Computed values

RhZr6Br15 in Im-3m by r2SCAN+rVV10 → DOS effective mass md* of the conduction band 3.3 m₀, effective conduction band density of states (300 K) 1.5e+20 cm^-3, splitting between the lowest and second-lowest conduction bands 0.00 eV, hole effective mass mh* 0.87 m₀, hole density-of-states effective mass 1.6 m₀, effective density of states in the valence band at 300 K 5.2e+19 cm^-3
Sc2SeO6 in P321 by r2SCAN meta-GGA → DOS effective mass md* of the conduction band 1.0 m₀, effective conduction band density of states (300 K) 2.5e+19 cm^-3, splitting between the lowest and second-lowest conduction bands 0.32 eV, hole effective mass mh* 7.5 m₀, hole density-of-states effective mass 8.9 m₀, effective density of states in the valence band at 300 K 6.6e+20 cm^-3
Sr2UVO6 in P21/c by r2SCAN+U → DOS effective mass md* of the conduction band 7.2 m₀, effective conduction band density of states (300 K) 4.8e+20 cm^-3, CB1–CB2 separation within the CBM spin channel 0.47 eV, hole density-of-states effective mass 37 m₀, effective density of states in the valence band at 300 K 5.6e+21 cm^-3, E(VB) − E(VB−1) in the spin channel of the valence-band maximum 0.00 eV
Tm(SO4)(OH) in P21/c by r2SCAN meta-GGA → DOS effective mass md* of the conduction band 0.88 m₀, effective conduction band density of states (300 K) 2.1e+19 cm^-3, splitting between the lowest and second-lowest conduction bands 0.16 eV, hole effective mass mh* 7.3 m₀, hole density-of-states effective mass 6.1 m₀, effective density of states in the valence band at 300 K 3.8e+20 cm^-3
C3H19NNa2O12P2 in P-1 by r2SCAN+rVV10 → DOS effective mass md* of the conduction band 1.0 m₀, effective conduction band density of states (300 K) 2.5e+19 cm^-3, splitting between the lowest and second-lowest conduction bands 0.71 eV, hole effective mass mh* 14 m₀, hole density-of-states effective mass 8.7 m₀, effective density of states in the valence band at 300 K 6.4e+20 cm^-3
BiZnCoO5 in P21/c by r2SCAN+U → DOS effective mass md* of the conduction band 0.46 m₀, effective conduction band density of states (300 K) 7.8e+18 cm^-3, CB1–CB2 separation within the CBM spin channel 0.74 eV, hole effective mass mh* 9.4 m₀, hole density-of-states effective mass 13 m₀, effective density of states in the valence band at 300 K 1.1e+21 cm^-3
C12H13NO4S in P-1 by r2SCAN+rVV10 → DOS effective mass md* of the conduction band 3.5 m₀, effective conduction band density of states (300 K) 1.7e+20 cm^-3, splitting between the lowest and second-lowest conduction bands 0.01 eV, hole effective mass mh* 5.5 m₀, hole density-of-states effective mass 5.4 m₀, effective density of states in the valence band at 300 K 3.2e+20 cm^-3
Sr2HfO4 in I41/acd by r2SCAN meta-GGA → DOS effective mass md* of the conduction band 0.43 m₀, effective conduction band density of states (300 K) 7.1e+18 cm^-3, splitting between the lowest and second-lowest conduction bands 0.10 eV, hole effective mass mh* 4.4 m₀, hole density-of-states effective mass 10 m₀, effective density of states in the valence band at 300 K 8.1e+20 cm^-3
CsNbWO6 in Imma by r2SCAN meta-GGA → DOS effective mass md* of the conduction band 1.0 m₀, effective conduction band density of states (300 K) 2.6e+19 cm^-3, splitting between the lowest and second-lowest conduction bands 0.04 eV, hole effective mass mh* 2.3 m₀, hole density-of-states effective mass 5.5 m₀, effective density of states in the valence band at 300 K 3.3e+20 cm^-3
TlBeScS3 in Cmcm by r2SCAN meta-GGA → DOS effective mass md* of the conduction band 3.3 m₀, effective conduction band density of states (300 K) 1.5e+20 cm^-3, splitting between the lowest and second-lowest conduction bands 0.00 eV, hole effective mass mh* 0.61 m₀, hole density-of-states effective mass 0.64 m₀, effective density of states in the valence band at 300 K 1.3e+19 cm^-3
Ag2Al2SeS3 in C2 by r2SCAN meta-GGA → DOS effective mass md* of the conduction band 0.23 m₀, effective conduction band density of states (300 K) 2.7e+18 cm^-3, splitting between the lowest and second-lowest conduction bands 0.76 eV, hole effective mass mh* 1.9 m₀, hole density-of-states effective mass 4.5 m₀, effective density of states in the valence band at 300 K 2.4e+20 cm^-3
C8H12CuN18O6 in P-1 by r2SCAN+rVV10 → DOS effective mass md* of the conduction band 13 m₀, effective conduction band density of states (300 K) 1.2e+21 cm^-3, CB1–CB2 separation within the CBM spin channel 1.96 eV, exchange splitting between the conduction band minima of the two spin channels 1.98 eV, hole density-of-states effective mass 11 m₀, effective density of states in the valence band at 300 K 9.1e+20 cm^-3